ordered CaZr0.5Ti0.5N2 (space group P2/m, no. 10) | r2SCAN | r2SCAN band gap before spin-orbit correction 0.47 eV
BaGe3Se4 (space group Pm) | r2SCAN | r2SCAN band gap before spin-orbit correction 0.78 eV
C14H16O3S (space group P-1, no. 2) | r2SCAN | r2SCAN band gap before spin-orbit correction 3.58 eV
sodalite-type strontium sulfoaluminate (space group I-43m, no. 217) | r2SCAN | r2SCAN band gap before spin-orbit correction 4.62 eV
RbAgBiF5 (space group C2/c, no. 15) | r2SCAN | r2SCAN band gap before spin-orbit correction 3.37 eV